We ran r2SCAN+rVV10 on Ca2RhB in R3m, #160 and found that its distance to the convex hull is 69 meV/atom, its cohesive energy per atom is 4.50 eV/atom, its density of states at the Fermi level is 0.54 per eV per atom, its bare Sommerfeld coefficient is 5.08 mJ/(mol K²) and its density is 3.60 g/cm^3.